| Compound | Space group | Case | Functional | Remark | Result |
|---|---|---|---|---|---|
| C11H12N2O2 | P-1 | - | r2SCAN+rVV10 shifted to the HSE06 gap | - | refractive index extrapolated to infinite wavelength 1.76; ε∞ 3.11; n at 589 nm 1.82; zero-frequency electronic birefringence Δn(0) 0.319; optical anisotropy Δn (589 nm) 0.360; Abbe's number 18 |
| ZnMn2F6 | No. 136 | - | r2SCAN+U | - | rms displacement of Zn along c at 298 K 0.080 Å; square root of the mean-square displacement (MSD) of Zn along an axis normal to c at 298 K 0.094 Å; rms displacement of Mn along c at 298 K 0.083 Å; square root of the mean-square displacement (MSD) of Mn along an axis normal to c at 298 K 0.098 Å; rms displacement of F along c at 298 K 0.101 Å; square root of the mean-square displacement (MSD) of F along an axis normal to c at 298 K 0.125 Å |
| Mg4TaPd5 | No. 123 | - | r2SCAN | - | dNN(Mg–Pd) 2.73 Å; dNN(Ta–Pd) 2.81 Å |
| Mg4Ag5Al | No. 123 | - | r2SCAN | - | g(EF) 0.25 per eV per atom |
| C12H28B10Si2 | No. 12 | - | HSE06 | - | computed Eg^dir 5.41 eV; computed band gap with SOC 5.41 eV |
| Mo3Co2Cu3 | No. 155 | in the unit cell of Mo3Ir2Cu3 | PBEsol+DMFT | - | largest paramagnetic-state d-shell local moment at long times 0.362 Bohr magnetons; highest instantaneous on-site magnetic moment of the d electrons 1.821 Bohr magnetons; ratio of the quasiparticle effective mass to the band mass 1.402 |
| Sr2H4SeS3 | Cm | - | HSE06+D3(BJ) | doubtful | me* 0.57 mₑ |
| Ti4SnC2Bi | No. 187 | - | r2SCAN | - | E_f -0.69 eV atom⁻¹ |
| HfGe2O6 | C2/c | O vacancy, site 8f at 0.13 0.49 0.95 | r2SCAN with HSE06 band edges | - | number of unpaired electrons (q = +2) 0.00; number of unpaired electrons (q = 0) 0.00; number of unpaired electrons (q = -1) 1; number of unpaired electrons (q = -2) 0.00 |
| Na2Ti(BO3)2 | C2/m | - | r2SCAN | - | distance to the convex hull 8 meV per atom; crystal binding energy relative to isolated atoms 5.98 eV atom⁻¹; density 3.12 g cm⁻³ |
| Fm-3m TaC(100) on R3m InGaZnO4(11-20) | - | - | r2SCAN+rVV10 | - | minimum interfacial distance 2.05 Å; interfacial dipole -0.491 eV |
| GeTe3 | No. 164 | (21-30)-oriented surface | r2SCAN+rVV10 | - | work function 4.78 eV |
| C13H10N4O | No. 2 | - | r2SCAN+rVV10 shifted to the HSE06 gap | - | refractive index extrapolated to infinite wavelength 1.83; ε∞ 3.36; n at 589 nm 1.89; zero-frequency electronic birefringence Δn(0) 0.473; optical anisotropy Δn (589 nm) 0.544; Abbe's number 19 |
| C6H2Cl4 | No. 14 | - | r2SCAN+rVV10 | - | distance to the convex hull 170 meV per atom; crystal binding energy relative to isolated atoms 4.79 eV atom⁻¹; density 1.96 g cm⁻³ |
| Rb2AgVS4 | No. 70 | - | r2SCAN+rVV10 | - | dNN(V–S) 2.17 Å; dNN(Ag–S) 2.50 Å; dNN(Rb–S) 3.33 Å |
| KBN2H6 | No. 4 | - | r2SCAN+rVV10 | - | E_f -0.31 eV atom⁻¹ |
| InNp2Cl8 | No. 12 | - | HSE06 | - | computed Eg^dir 0.26 eV |
| Au7Pt | No. 139 | - | r2SCAN | doubtful | unit cell dimension c 15.96 Å |
| Nb5Si3P | No. 193 | - | r2SCAN | - | average volume per atom 15.6 Å3/atom |
| Hg2SiSe4 | No. 121 | - | HSE06 | - | average volume per atom 28.4 Å3/atom |
| Ca2Rh5B2Bi | P4/mbm | - | r2SCAN | - | N_3d(EF) of Ca in states/(eV·Ca atom) 0.10; N_4d(EF) of Rh in states/(eV·Rh atom) 0.56; N_2p(EF) of B in states/(eV·B atom) 0.16; N_6s(EF) of Bi in states/(eV·Bi atom) 0.11; N_6p(EF) of Bi in states/(eV·Bi atom) 0.34 |
| Cu3TeS4 | No. 31 | - | r2SCAN | - | g(EF) 0.69 per eV per atom |
| KZn2(BO3)Cl2 | No. 155 | Li on the Zn site | HSE06 | further charges may be stable | acceptor ionization energy (0/1-) 0.97 eV; (0/1-) CTL below the CBM 4.62 eV |
| Ca5VN5 | No. 57 | - | r2SCAN | - | average atomic basin volume of calcium from Bader analysis 13.1 Å^3; average atomic basin volume of vanadium from Bader analysis 8.2 Å^3; average atomic basin volume of nitrogen from Bader analysis 18.8 Å^3 |
| Sr4CoMn2O9 | P1 | - | r2SCAN+U | - | C11 285 GPa; C12 59.9 GPa; C13 59.4 GPa; C22 199 GPa; C23 76.3 GPa; C33 199 GPa |
| Pm-3m TiRu(110)/Pbcn CaNb2O6(010) stack | - | - | r2SCAN+rVV10 | - | minimum interfacial distance 1.86 Å; interfacial dipole 0.483 eV |
| Tl2LaNpSe4 | No. 10 | - | r2SCAN+rVV10 shifted to the HSE06 gap | - | refractive index extrapolated to infinite wavelength 2.70; ε∞ 7.27; n at 589 nm 3.07; zero-frequency electronic birefringence Δn(0) 0.121; optical anisotropy Δn (589 nm) 0.559; direct absorption edge (α = 1 μm⁻¹) 2.01 eV |
| Hf4N4At3Br | No. 42 | - | optB88-vdW | - | me* 0.43 mₑ |
| Ba8Bi4OF2 | No. 139 | - | r2SCAN+rVV10 | - | distance to the convex hull 7 meV per atom; crystal binding energy relative to isolated atoms 4.22 eV atom⁻¹; density 6.30 g cm⁻³; formation energy with SOC -2.035 eV atom⁻¹ |
| LaBi3O6 | No. 13 | - | r2SCAN+rVV10 | - | magnetization M 0.00 μB/atom |
| UFe2Zn20 | Fd-3m | - | r2SCAN | - | size of the spin moment per uranium atom with spin-orbit interaction included 2.20 Bohr magnetons; net spin moment with SOC 0.96 μB per formula unit |
| Cs2Rb5O2Br3 | No. 139 | - | r2SCAN+rVV10 shifted to the HSE06 gap | - | computed onset energy in excess of the band gap Eg 0.22 eV; direct absorption edge (α = 10 μm⁻¹) 5.39 eV; α_direct at λ = 589 nm 0.61 per μm; maximum theoretical PV efficiency for a 0.5-micrometer-thick absorber (direct absorption only) 15.1 % |